- zinc-blende GaAs (space group F-43m): r²SCAN electronic permittivity by r2SCAN 11.46 [experimental value: electronic permittivity 10.9 (cubic)]
- MgCs₂GeTe₄ (space group C2): r²SCAN electronic permittivity by r2SCAN 5.05
- δ-Y2S3 (space group P21/m): r²SCAN electronic permittivity by r2SCAN 5.95
- monoclinic lutetium sesquioxide (space group C2/m): r²SCAN electronic permittivity by r2SCAN 4.15 [experimental value: Lu2O3 (Ia-3): electronic permittivity 4]
- ScAsO4 (space group I41/a): r²SCAN electronic permittivity by r2SCAN 4.24
- (pentafluorophenyl)silver(I) (space group Cmcm): r²SCAN electronic permittivity by r2SCAN 3.04